Calculated properties

Calculations on V3Mg2Pb2KO12 (I4_1/acd, tetragonal) with r2SCAN+U yield a magnetic moment of 0.0 μB/atom.
With r2SCAN+U, we obtain for Co4Na6O9Cl (Cm, monoclinic) a magnetic moment of 0.0 μB/atom.
Calculations on GaZnTi2 (P4/mmm, tetragonal) with r²SCAN yield a magnetic moment of 0.0 μB/atom.
With r²SCAN, we obtain for Ti3Sm4O12 (R-3, rhombohedral) (remark: 4f moments left out) a magnetic moment of 0.0 μB/atom.
With r2SCAN+U+rVV10, we obtain for Na2CrBr4 (C2/m) a magnetic moment of 0.0 μB/atom.
With r²SCAN, we obtain for GaTbH2 (Cmcm, orthorhombic) (remark: 4f moments left out) a magnetic moment of 0.0 μB/atom.
Calculations on Sr4GeSb (C2/c) with r²SCAN yield a magnetic moment of 0.0 μB/atom.
With r²SCAN, we obtain for MnCs3H5 (I4/mcm, tetragonal) a magnetic moment of 0.0 μB/atom.
Calculations on Pd3MnSr2As4 (P-4m2, tetragonal) with r²SCAN yield a magnetic moment of 0.0 μB/atom.
Calculations on Mn2Fe3Co2 (Cm) (+1.8% shear strain between [010] and [001]) with r²SCAN yield a magnetic moment of 2.7 μB/atom.
With r²SCAN, we obtain for MoGdO4F (P2_1/c, monoclinic) a magnetic moment of 0.0 μB/atom.
Calculations on CoLa2GeO6 (P2_1/c, monoclinic) with r2SCAN+U yield a magnetic moment of 0.0 μB/atom.
With r2SCAN+U, we obtain for nickel(III) oxide (P2_1/m, monoclinic) (remark: the magnetic order is undecided) a magnetic moment of 0.4 μB/atom.
Calculations on sodium nitrate (P4_332, cubic) with r²SCAN yield a magnetic moment of 0.0 μB/atom.
Calculations on Pt7Co2 (Fmmm, orthorhombic) with LDA yield a magnetic moment of 0.6 μB/atom.
Calculations on cesium magnesium iodide (P6_3/mmc, hexagonal) with r2SCAN+rVV10 yield a magnetic moment of 0.0 μB/atom.